{"formula": "CdInGaSe2Te2", "sg": "C2, #5", "case": "-1.2% axial strain in the [001] direction", "xc": "PBEsol", "wavenumber of the lowest-lying optical phonon at the Brillouin zone centre (negative if imaginary) [cm^-1]": 47.89}
{"formula": "Zr6FeCd5", "sg": "Immm", "case": "on the lattice of Zr6FeZn5", "xc": "PBEsol+DMFT", "largest persistent d-electron local moment in the paramagnet [μ_B]": 0.301, "max. d-shell μ_inst [μ_B]": 1.714, "quasiparticle mass enhancement factor m*/mb": 1.093}
{"formula": "double perovskite strontium copper tungstate", "case": "-1.5% biaxial strain parallel to (100)", "xc": "optB88-vdW", "average DOS within approximately ±0.2 eV of the Fermi level [states/eV per atom]": 0.312}
{"formula": "V6CoSi", "sg": "Pm-3, #200", "xc": "r²SCAN", "reflectance at a wavelength of 450 nm [%]": 61, "reflectance at a wavelength of 550 nm [%]": 65, "reflectance at a wavelength of 633 nm [%]": 67, "reflectance at a wavelength of 650 nm [%]": 68}
{"formula": "Cd2HgZn3Te6", "sg": "P3m1, #156", "xc": "r²SCAN", "wavenumber of the lowest-lying optical phonon at the Brillouin zone centre (negative if imaginary) [cm^-1]": 18.41}
{"formula": "P212121 BaSiO3(001)/P21/c La2SiO5(010) heterojunction", "xc": "r2SCAN+rVV10 with HSE06 band edges", "valence band step from La2SiO5 to BaSiO3 [eV]": -0.367, "conduction band step from La2SiO5 to BaSiO3 [eV]": -0.149}
{"formula": "NaSnSbTe3", "sg": "P3m1, #156", "xc": "r2SCAN+rVV10", "average atomic basin volume of sodium from Bader analysis [Å³]": 10.3, "average atomic basin volume of tin from Bader analysis [Å³]": 25.7, "average atomic basin volume of antimony from Bader analysis [Å³]": 25.6, "average atomic basin volume of tellurium from Bader analysis [Å³]": 42.4}
{"formula": "MgZn3S4", "sg": "Pm, #6", "case": "point defect v_S×, S-rich growth, Wyckoff site 1b at x = 0.13, y = 0.5, z = 0.18", "xc": "r²SCAN", "E_f (unrelaxed) [eV]": 4.66, "change in total magnetization [μ_B]": 0.0}
{"formula": "Y3O", "sg": "P6322, #182", "xc": "PBEsol+U", "average DOS within approximately ±0.2 eV of the Fermi level [states/eV per atom]": 1.256}
{"formula": "Ti3MnAl2", "sg": "Cmmm, #65", "xc": "r²SCAN", "plasma frequency ωp [eV]": 2.00, "square root of the mean-square Fermi velocity [×10⁵ m/s]": 2.28, "bulk resistivity × electron mean free path [×10⁻¹⁶ Ω m²]": 30.6, "lowest plasma frequency ωp [eV]": 1.71, "maximum plasma energy ħω_p [eV]": 2.24, "ρλ product along the best axis [×10⁻¹⁶ Ω m²]": 24.3}
{"formula": "AgCuAlF6", "sg": "P-31c, #163", "xc": "r²SCAN", "remark": "has imaginary modes; without LO-TO splitting", "highest phonon wavenumber at q = 0 (without LO–TO splitting) [cm^-1]": 638}
{"formula": "Ra5SrO6", "sg": "C2/m", "xc": "HSE06", "theoretical minimum direct energy gap [eV]": 3.25, "theoretical E_gap with SO coupling [eV]": 3.11, "theoretical smallest direct gap including spin–orbit coupling (SOC) [eV]": 3.11}
{"formula": "GdB", "sg": "R-3m, #166", "xc": "r2SCAN+rVV10", "E_exf [meV/Å^2]": 113.63}
{"formula": "ScRh6Al5", "sg": "Cmmm, #65", "xc": "r²SCAN", "electric field gradient Vzz at Sc [×10²¹ V/m²]": -0.21, "EFG asymmetry parameter η at the Sc site": 0.28, "Sc quadrupolar coupling constant CQ (absolute value) [MHz]": 1.14, "maximum scandium nuclear quadrupole resonance (NQR) frequency [MHz]": 0.242}
{"formula": "Nb8Fe9Al7", "sg": "R-3m, #166", "xc": "r²SCAN", "formation energy from the elements [eV/atom]": -0.27}
{"formula": "Al10Si2O19", "sg": "Pm, #6", "xc": "r²SCAN", "frequency of the most intense IR-active phonon [cm^-1]": 841, "intensity of the strongest IR band [km/mol]": 1616, "total IR intensity [km/mol]": 22366, "highest LO frequency of the IR-active modes [cm^-1]": 1260}